Computed values

| Compound | Symmetry | Case | Functional | Result |
|---|---|---|---|---|
| CoCrN₂ | P6₃mc, hexagonal | - | PBEsol+DMFT | largest persistent d-electron local moment in the paramagnet 0.755 Bohr magnetons; largest instantaneous d-electron local moment 1.814 Bohr magnetons; quasi-particle mass in units of the bare band mass 2.002 |
| Ba₂FeS₃ | Pnma, orthorhombic | - | HSE06 | calculated band gap 2.45 eV |
| C₈H₁₅Cl₃N₂O₄ | P2₁, monoclinic | - | r²SCAN+rVV10 shifted to the HSE06 gap | refractive index for 589 nm light polarised at an angle of 44° to the a-axis 1.62; real part of the refractive index for E ∥ b at 589 nm 1.65; refractive index at 36° from [001] at a wavelength of 589 nm 1.68 |
| CaTaNbIr₂ | I-4m2, tetragonal | 193Ir Mössbauer spectrum | r²SCAN | iridium isomer shift referenced to metallic iridium 2.86 mm/s |
| LaY2TaO7 | Cmcm | - | r²SCAN | average frequency weighted by the La partial VDOS 135 cm-1; average frequency weighted by the Y partial VDOS 185 cm-1; average frequency weighted by the Ta partial VDOS 174 cm-1; average frequency weighted by the O partial VDOS 411 cm-1 |
| ordered Au₂Te₀.₅Se₂.₅ | I4/m, tetragonal | - | SevenNet-l3i5 (machine-learned potential) | frequency of the lowest Γ-point optical mode (negative values denote imaginary frequencies) -55.97 cm-1 |
| HfTi₂As | Cmcm, orthorhombic | - | r²SCAN | ΔEf -0.77 eV/atom |
| NiZnAs | Pmn2₁, orthorhombic | - | revTPSS | density of states within about 0.4 eV of the Fermi energy 0.415 states/eV per atom |